Computed values

We ran r2SCAN on ZrPtCu (space group I4mm) and found that its mean Bader atomic volume of zirconium is 12.8 Å^3, its mean Bader atomic volume of platinum is 22.2 Å^3 and its mean Bader atomic volume of copper is 14.4 Å^3. When the Ca-Ag-Al compound Ca₂AgAl₆ (space group C2/m, monoclinic) is calculated with r2SCAN, the C44 is 40.8 GPa, the C55 is 39.5 GPa, the C66 is 41.5 GPa, the C15 is 16.7 GPa, the C25 is -2.6 GPa and the C35 is -5.1 GPa. When Sr₃TeO₆ (space group P2₁/c, monoclinic) (at T = 300 K) is calculated with r2SCAN, the wavenumber below which vibrational modes carry 50% of the heat current is 53 cm^-1 and the wavenumber below which vibrational modes carry 90% of the heat current is 155 cm^-1. We ran OFR2 on ordered Cd₀.₂Zn₀.₈S₀.₄Te₀.₆ (space group R3m, rhombohedral) ((101̄0)-plane biaxial strain: -1.6%) and found that its calculated energy band gap is 0.54 eV. We ran r2SCAN+U+rVV10 on sodium thallium manganese chloride (Na₂TlMnCl₈) (space group P1̄, triclinic) and found that its absolute value of the spin moment μ_S at the Mn site (SOC included) is 3.76 Bohr magnetons and its net μ_spin (SOC) is 4.00 μB per formula unit. We ran r2SCAN+rVV10 on K4AuOCl (space group Cmcm) and found that its energy above the hull (EAH) is 49 meV per atom, its cohesion energy is 2.87 eV atom⁻¹, its crystallographic density D_x is 3.24 g/cm^3 and its ΔE_f with SOC is -1.183 eV atom⁻¹. We ran r2SCAN on LaPtSi2 (space group Cmcm) and found that its plasma frequency is 4.49 eV, its rms electron group velocity at E_F is 6.89 ×10⁵ m/s, its λ × ρ_0 is 17.6 ×10⁻¹⁶ Ω m², its smallest principal plasma frequency is 3.34 eV, its largest principal plasma frequency is 5.04 eV and its product of bulk resistivity and mean free path (ρ_0λ) along the optimal axis is 14.6 ×10⁻¹⁶ Ω m². We ran r2SCAN+rVV10 on Rb2NpCl2F4 (space group C2/m) and found that its total magnetic moment per atom is 0.33 μB/atom. We ran r2SCAN+rVV10 on the (1-10) surface of ZrBr2 (space group P-1) and found that its specific surface energy is 0.24 J m⁻². When ZnRb₂PH (space group P2₁/m, monoclinic) is calculated with r2SCAN+rVV10, the n(H 1s) per atom summed over filled states is 1.6 and the DOS-weighted average of E − E_VBM over occupied H 1s states is -3.37 eV. We ran r2SCAN+SOC on electrons in ordered Ba₀.₈₇₅Sr₀.₁₂₅TiO₃ (space group I4mm, tetragonal) and found that its maximum S²σ/τ at 300 K is 10 ×10¹⁰ W/(m K² s), its maximum S²σ/τ at 600 K is 24 ×10¹⁰ W/(m K² s) and its maximum S²σ/τ at 900 K is 37 ×10¹⁰ W/(m K² s). We ran r2SCAN on ZrBaSi₂O₇ (space group P2₁/c, monoclinic) (at T = 600 K) and found that its median phonon MFP for thermal transport is 25 nm, its median group velocity of heat-carrying phonons is 2.8 km s⁻¹ and its median relaxation time τ of the heat carriers is 6.5 ps.